Compound	Symmetry	System	Theory	Remark	Result
monoclinic PtNi5	No. 10	-	PBEsol+DMFT	-	electronic heat capacity coefficient γ 87.36 mJ/(mol K²)
amorphous Ba50Hf27Ta23 oxide	-	-	r²SCAN+rVV10	a learned potential made the glass	vibrational entropy at 300 K 3.12 k_B per atom; zero-point energy 57.4 meV/atom
rhombohedral ZnSiF6	No. 148	-	r2SCAN	-	vibrational entropy (50 K) 9.6 J/(mol K); vibrational entropy (100 K) 38.4 J/(mol K); vibrational entropy (200 K) 100.8 J/(mol K); vibrational entropy (298 K) 155.2 J/(mol K); vibrational entropy (600 K) 273.6 J/(mol K); vibrational entropy (1000 K) 370.4 J/(mol K)
cubic V4AgTe8	No. 216	(001) surface plane, 5.4 Å film	PBEsol+DMFT	-	electronic heat capacity coefficient γ 183.3 mJ/(mol K²)
orthorhombic Ba2PtIrN2	No. 47	-	r2SCAN	-	energy above hull 57 meV/atom; cohesive energy 5.13 eV/atom; states at Fermi level 0.29 per eV per atom; unenhanced Sommerfeld coefficient 4.02 mJ/(mol K²); density 9.17 g/cm³; formation energy with spin-orbit coupling -0.706 eV/atom
monoclinic Nb4Co3Ir	No. 6	-	PBEsol+DMFT	-	electronic heat capacity coefficient γ 16.032 mJ/(mol K²)
orthorhombic Hf3GeC	No. 63	-	a learned potential, harmonic, on a structure that the potential relaxed and DFT didn't	-	ratio of the lowest phonon gap's upper edge to its lower (1 if there is no gap) by a learned potential 2.25; zero-point energy by a learned potential 42.7 meV per atom; vibrational entropy at 298 K by a learned potential 149.5 J/(mol K)
monoclinic Co3CuAl2	No. 8	-	PBEsol+DMFT	-	electronic heat capacity coefficient γ 49.476 mJ/(mol K²)
trigonal PdNi5	No. 164	(10-10) surface plane, 6.6 Å film	PBEsol+DMFT	-	electronic heat capacity coefficient γ 154.74 mJ/(mol K²)
CaCuGe3	P2/m	-	r2SCAN	-	energy above hull 61 meV/atom; cohesive energy 3.84 eV/atom; states at Fermi level 0.27 per eV per atom; unenhanced Sommerfeld coefficient 3.15 mJ/(mol K²); density 5.55 g/cm³
Sc6Ni16Ge7	Fm-3m	-	r2SCAN	-	energy above hull 0.0 meV/atom; cohesive energy 4.94 eV/atom; states at Fermi level 0.66 per eV per atom; unenhanced Sommerfeld coefficient 45.2 mJ/(mol K²); density 7.40 g/cm³
tetragonal Ti4HfC4	No. 87	-	PBEsol+DMFT	-	electronic heat capacity coefficient γ 5.598 mJ/(mol K²)